Simulation summary

According to r²SCAN+rVV10, the lithium barium uranium sulfide LiBa3US6 [R-3c, no. 167] has an effective mass of conduction electrons within the a–b plane of 4.0 m_0 and an electron effective mass along [001] of 3.9 m_0.